Simulation summary

Compound & Symmetry & Functional & Remark & Total magnetic moment [μB per formula unit] \\
\hline
La10Ru5Br4 & C2/m & r2SCAN+rVV10 & - & 0.00 \\
triclinic Pb$_{8}$RhGe$_{7}$F$_{48}$ & P$\bar{1}$ & PBE0 & the magnetic order is undecided & 1.00 \\